{"compound": "Ta4Tc", "space_group": "R-3m", "method": "r2SCAN", "bulk modulus [GPa]": 227}